Computed values

At the r²SCAN with spin–orbit coupling level, CB electrons in CaZr(BO3)2 (space group R-3) shows a peak τ-scaled power factor σS²/τ at 300 K of 16 ×10¹⁰ W/(m K² s), a peak τ-scaled power factor σS²/τ at 600 K of 25 ×10¹⁰ W/(m K² s) and a peak τ-scaled power factor σS²/τ at 900 K of 25 ×10¹⁰ W/(m K² s).
According to r²SCAN with spin–orbit coupling, hole carriers in Cd4Te3Se (space group Pmm2) (remark: The undoped crystal's own electrons and holes change the coefficient by 10 μV/K or more up to 10¹⁸ per cm³ at 900 K, and the second set's often at heavier doping and lower temperature too. Those values hang on the gap, and on giving electrons and holes the same relaxation time. r2SCAN usually makes a gap too narrow. HSE06 gives these bands a gap of 1.16 eV) has a peak τ-scaled power factor σS²/τ at 300 K of 6.0 ×10¹⁰ W/(m K² s), a peak τ-scaled power factor σS²/τ at 600 K of 16 ×10¹⁰ W/(m K² s) and a peak τ-scaled power factor σS²/τ at 900 K of 27 ×10¹⁰ W/(m K² s).
At the r²SCAN with spin–orbit coupling level, hole carriers in Sr5Ge2N6 (space group C2/c) shows a peak τ-scaled power factor σS²/τ at 300 K of 6.8 ×10¹⁰ W/(m K² s).
According to HSE06 with spin–orbit coupling, hole carriers in CaMg3O4 (space group Pmmm) has a peak τ-scaled power factor σS²/τ at 300 K of 12 ×10¹⁰ W/(m K² s), a peak τ-scaled power factor σS²/τ at 600 K of 36 ×10¹⁰ W/(m K² s) and a peak τ-scaled power factor σS²/τ at 900 K of 57 ×10¹⁰ W/(m K² s).
At the HSE06 with spin–orbit coupling level, holes in TiGeTe6 (space group C2/m) shows a peak τ-scaled power factor σS²/τ at 300 K of 15 ×10¹⁰ W/(m K² s), a peak τ-scaled power factor σS²/τ at 600 K of 25 ×10¹⁰ W/(m K² s) and a peak τ-scaled power factor σS²/τ at 900 K of 29 ×10¹⁰ W/(m K² s).
At the r²SCAN with spin–orbit coupling level, hole carriers in SrHfO3 (space group Cmcm) shows a peak τ-scaled power factor σS²/τ at 300 K of 22 ×10¹⁰ W/(m K² s), a peak τ-scaled power factor σS²/τ at 600 K of 44 ×10¹⁰ W/(m K² s) and a peak τ-scaled power factor σS²/τ at 900 K of 53 ×10¹⁰ W/(m K² s).
At the HSE06 with spin–orbit coupling level, hole carriers in K4Ru(NO2)6 (space group R-3) (remark: The holes are so heavy that they may hop rather than move in bands, which the calculation assumes) shows a peak τ-scaled power factor σS²/τ at 300 K of 0.66 ×10¹⁰ W/(m K² s), a peak τ-scaled power factor σS²/τ at 600 K of 0.46 ×10¹⁰ W/(m K² s) and a peak τ-scaled power factor σS²/τ at 900 K of 0.58 ×10¹⁰ W/(m K² s).
At the HSE06 with spin–orbit coupling level, hole carriers in BaLaAgS3 (space group Cmcm) shows a peak τ-scaled power factor σS²/τ at 300 K of 11 ×10¹⁰ W/(m K² s), a peak τ-scaled power factor σS²/τ at 600 K of 27 ×10¹⁰ W/(m K² s) and a peak τ-scaled power factor σS²/τ at 900 K of 40 ×10¹⁰ W/(m K² s).
At the r²SCAN with spin–orbit coupling level, hole carriers in double perovskite NaLaMgTeO6 shows a peak τ-scaled power factor σS²/τ at 300 K of 21 ×10¹⁰ W/(m K² s), a peak τ-scaled power factor σS²/τ at 600 K of 33 ×10¹⁰ W/(m K² s) and a peak τ-scaled power factor σS²/τ at 900 K of 36 ×10¹⁰ W/(m K² s).
According to r²SCAN with spin–orbit coupling, hole carriers in Ba2Ge5Si3O18 (space group P-6) has a peak τ-scaled power factor σS²/τ at 300 K of 10 ×10¹⁰ W/(m K² s), a peak τ-scaled power factor σS²/τ at 600 K of 14 ×10¹⁰ W/(m K² s) and a peak τ-scaled power factor σS²/τ at 900 K of 15 ×10¹⁰ W/(m K² s).
According to r²SCAN with spin–orbit coupling, CB electrons in Mg3Se2S (space group Cc) has a peak τ-scaled power factor σS²/τ at 300 K of 6.4 ×10¹⁰ W/(m K² s), a peak τ-scaled power factor σS²/τ at 600 K of 22 ×10¹⁰ W/(m K² s) and a peak τ-scaled power factor σS²/τ at 900 K of 40 ×10¹⁰ W/(m K² s).
According to HSE06 with spin–orbit coupling, holes in BaH2 (space group Pnma) has a peak τ-scaled power factor σS²/τ at 300 K of 8.7 ×10¹⁰ W/(m K² s), a peak τ-scaled power factor σS²/τ at 600 K of 19 ×10¹⁰ W/(m K² s) and a peak τ-scaled power factor σS²/τ at 900 K of 28 ×10¹⁰ W/(m K² s).
According to HSE06 with spin–orbit coupling, electrons in Cu2GaBSe4 (space group I-4) has a largest ratio of power factor to scattering time at 300 K with a thermopower of at least 100 μV/K in magnitude of 1.6 ×10¹⁰ W/(m K² s), a largest ratio of power factor to scattering time at 600 K with a thermopower of at least 100 μV/K in magnitude of 13 ×10¹⁰ W/(m K² s) and a largest ratio of power factor to scattering time at 900 K with a thermopower of at least 100 μV/K in magnitude of 33 ×10¹⁰ W/(m K² s).
At the HSE06 with spin–orbit coupling level, CB electrons in C2H5KN3O4PS (space group P-1) shows a peak τ-scaled power factor σS²/τ at 300 K of 6.6 ×10¹⁰ W/(m K² s), a peak τ-scaled power factor σS²/τ at 600 K of 8.2 ×10¹⁰ W/(m K² s) and a peak τ-scaled power factor σS²/τ at 900 K of 7.7 ×10¹⁰ W/(m K² s).
At the r²SCAN with spin–orbit coupling level, hole carriers in Mg2AsN3 (space group Cmc21) shows a peak τ-scaled power factor σS²/τ at 300 K of 17 ×10¹⁰ W/(m K² s), a peak τ-scaled power factor σS²/τ at 600 K of 48 ×10¹⁰ W/(m K² s) and a peak τ-scaled power factor σS²/τ at 900 K of 62 ×10¹⁰ W/(m K² s).
According to r²SCAN with spin–orbit coupling, CB electrons in In3AsSe3 (space group Pmn21) (remark: The undoped crystal's own electrons and holes change the coefficient by 10 μV/K or more up to 10¹⁸ per cm³ at 900 K, and the second set's often at heavier doping and lower temperature too. Those values hang on the gap, and on giving electrons and holes the same relaxation time. r2SCAN usually makes a gap too narrow. HSE06 gives these bands a gap of 1.01 eV) has a peak τ-scaled power factor σS²/τ at 300 K of 1.3 ×10¹⁰ W/(m K² s), a peak τ-scaled power factor σS²/τ at 600 K of 3.5 ×10¹⁰ W/(m K² s) and a peak τ-scaled power factor σS²/τ at 900 K of 6.2 ×10¹⁰ W/(m K² s).
At the r²SCAN with spin–orbit coupling level, CB electrons in CaB6 (space group Pm-3m) (remark: The undoped crystal's own electrons and holes change the coefficient by 10 μV/K or more up to 10²⁰ per cm³ at 300 K, up to 10²⁰ at 600 K and up to 10²⁰ at 900 K, and the second set's often at heavier doping and lower temperature too. Those values, of which some even have their sign reversed, hang on the overlap, and on giving electrons and holes the same relaxation time. r2SCAN can close a real gap. HSE06 gives these bands a gap of 0.37 eV) shows a peak τ-scaled power factor σS²/τ at 300 K of 5.5 ×10¹⁰ W/(m K² s), a peak τ-scaled power factor σS²/τ at 600 K of 16 ×10¹⁰ W/(m K² s) and a peak τ-scaled power factor σS²/τ at 900 K of 30 ×10¹⁰ W/(m K² s).
According to r²SCAN with spin–orbit coupling, CB electrons in Rb2PtCl6 (space group Fm-3m) has a peak τ-scaled power factor σS²/τ at 300 K of 10 ×10¹⁰ W/(m K² s), a peak τ-scaled power factor σS²/τ at 600 K of 24 ×10¹⁰ W/(m K² s) and a peak τ-scaled power factor σS²/τ at 900 K of 34 ×10¹⁰ W/(m K² s).
At the r²SCAN with spin–orbit coupling level, hole carriers in BaMg2(AsO4)2 (space group R-3) shows a peak τ-scaled power factor σS²/τ at 300 K of 14 ×10¹⁰ W/(m K² s), a peak τ-scaled power factor σS²/τ at 600 K of 23 ×10¹⁰ W/(m K² s) and a peak τ-scaled power factor σS²/τ at 900 K of 23 ×10¹⁰ W/(m K² s).
At the HSE06 with spin–orbit coupling level, holes in La2Ti2O7 (space group Cmc21) shows a peak τ-scaled power factor σS²/τ at 300 K of 9.0 ×10¹⁰ W/(m K² s), a peak τ-scaled power factor σS²/τ at 600 K of 14 ×10¹⁰ W/(m K² s) and a peak τ-scaled power factor σS²/τ at 900 K of 18 ×10¹⁰ W/(m K² s).
According to HSE06 with spin–orbit coupling, electrons in BaAlF5 (space group P212121) has a peak τ-scaled power factor σS²/τ at 300 K of 2.9 ×10¹⁰ W/(m K² s), a peak τ-scaled power factor σS²/τ at 600 K of 8.3 ×10¹⁰ W/(m K² s) and a peak τ-scaled power factor σS²/τ at 900 K of 15 ×10¹⁰ W/(m K² s).
According to HSE06 with spin–orbit coupling, CB electrons in BaCaAs2 (space group P-6m2) has a peak τ-scaled power factor σS²/τ at 300 K of 4.1 ×10¹⁰ W/(m K² s), a peak τ-scaled power factor σS²/τ at 600 K of 13 ×10¹⁰ W/(m K² s) and a peak τ-scaled power factor σS²/τ at 900 K of 32 ×10¹⁰ W/(m K² s).
At the HSE06 with spin–orbit coupling level, holes in Cu2WSe4 (space group P-42m) shows a largest ratio of power factor to scattering time at 300 K with a thermopower of at least 100 μV/K in magnitude of 15 ×10¹⁰ W/(m K² s).
According to HSE06 with spin–orbit coupling, CB electrons in monoclinic AlNbO4 (space group C2/m) has a peak τ-scaled power factor σS²/τ at 300 K of 13 ×10¹⁰ W/(m K² s), a peak τ-scaled power factor σS²/τ at 600 K of 26 ×10¹⁰ W/(m K² s) and a peak τ-scaled power factor σS²/τ at 900 K of 40 ×10¹⁰ W/(m K² s).